Calculated properties

r2SCAN+rVV10 gives NbSeSBr2 in P-1 a DOS-weighted average of E − E_VBM over occupied Br 4p states of -2.97 eV. r2SCAN+rVV10 gives AgGa5Se8 in P-42m a DOS-weighted average of E − E_VBM over occupied Se 4p states of -3.25 eV.